Task: estimate the r²SCAN result for B2 AuY.
Answer: unit cell volume (Z = 1) 46.07 Å³ and volume per atom 23.03 Å³

Task: estimate the PET-OMat-S (machine-learned potential) result for CuNi<sub>2</sub>Al<sub>4</sub>Co [P4mm].
Answer: cell volume V (8 atoms) 97.74 Å³ and volume per atom 12.22 Å³

Q: What does GGA-PBE give for ZrHfSi<sub>2</sub>O<sub>8</sub> [I-4m2]?
A: The unit cell volume is 266.0 Å³, the number of formula units Z is 2 and the volume per atom is 11.08 Å³.

Task: estimate the MACE-MPA-0 (machine-learned potential) result for TiMo3Co8 [P-4m2].
Answer: volume of the conventional unit cell 146.3 Å³ and number of formula units Z 1